Calculated properties

compound, symmetry, method, result
hexagonal CSi9Ti15, P63mc, PBEsol, ΔSC 0.027 meV; London magnetic penetration depth 110 nm; coherence length 1200 nm; γ (with electron-phonon mass enhancement) 50 mJ/(K² mol of formula units); DOS at EF summed over both spin channels 0.62 per eV per atom; plasma energy ħω_p 2.1 eV
triclinic C12H19N5O2, P-1, r²SCAN+rVV10, closest H–N contact distance 1.03 Å; closest C–H contact distance 1.09 Å; closest C–O contact distance 1.26 Å; closest C–N contact distance 1.31 Å
orthorhombic MgRuSi, Pnma, r2SCAN, volume-specific absorption cross-section σ_abs/V of a small sphere in H₂O (400–700 nm) 17 μm²/μm³; volume-specific absorption cross-section σ_abs/V of a small sphere in H₂O (700–1350 nm) 4.9 μm²/μm³
orthorhombic NiRuSc, Imma, r2SCAN, volume-specific absorption cross-section σ_abs/V of a small sphere in H₂O (400–700 nm) 12 μm²/μm³; volume-specific absorption cross-section σ_abs/V of a small sphere in H₂O (700–1350 nm) 3.4 μm²/μm³